Simulation summary

Within r2SCAN+rVV10, a-Ge30S37Sb33 (remark: a learned potential made the glass) is found to have a mass density of 4.57 g cm⁻³.
F3 Tl1 V1 (P63mc) was studied in r2SCAN, where its ρ equals 6.16 g cm⁻³, its energy relative to competing phases equals 104 meV per atom and its atomisation energy per atom equals 4.44 eV atom⁻¹.
BaCa4Mg (P4/mmm) was studied in r2SCAN, where its ρ equals 2.08 g cm⁻³.
Li3 Mg1 O5 Sb1 (P-1) was studied in r2SCAN, where its ρ equals 4.36 g cm⁻³.
Within r2SCAN+rVV10, SnTi2S6 (C2/m) is found to have a ρ of 3.542 g cm⁻³, a mean NN distance of 2.415 Å, an a of 12.03 Å, a lattice constant b of 3.503 Å, a c-axis lattice parameter of 10.06 Å and an angle β between the conventional lattice vectors a and c of 115.9 °.
Within r2SCAN, MnFe4Co15 (P4/mmm) is found to have a ρ of 8.644 g cm⁻³, a mean NN distance of 2.496 Å, an a of 3.547 Å, a c-axis lattice parameter of 17.75 Å and an average distance from the Co site to its 12 nearest neighbors of 2.509 Å.
In1 O2 Sn1 (R-3m) was studied in PBEsol, where its ρ equals 7.00 g cm⁻³, its energy relative to competing phases equals 68 meV per atom and its D(EF) equals 0.13 per eV per atom.
Within r2SCAN, Rh1 Si1 Zr1 (Pnma) is found to have a ρ of 7.69 g cm⁻³, an energy relative to competing phases of -81 meV per atom, an atomisation energy per atom of 6.41 eV atom⁻¹ and a D(EF) of 0.61 per eV per atom.
Fe1 O10 Sc1 Zn7 (Pm) was studied in r2SCAN+U, where its ρ equals 5.35 g cm⁻³ and its energy relative to competing phases equals 14 meV per atom.
CrAl (Pm-3m) was studied in r2SCAN (remark: not the ground state), where its ρ equals 4.705 g cm⁻³, its mean NN distance equals 2.626 Å, its a equals 3.032 Å and its average distance from the Cr site to its 8 nearest neighbors equals 2.626 Å.
Within r2SCAN, NbMnB2 (Pnma) is found to have a ρ of 7.13 g cm⁻³, an energy relative to competing phases of 88 meV per atom, an atomisation energy per atom of 6.08 eV atom⁻¹ and a D(EF) of 0.35 per eV per atom.
Within r2SCAN, Cu2ZnGeSe4 (C2) is found to have a ρ of 5.536 g cm⁻³ and a mean NN distance of 2.406 Å. Experiment gives Cu2ZnGeSe4 (tetragonal) a density of 5.54 g/cm³ (calculated from lattice parameters).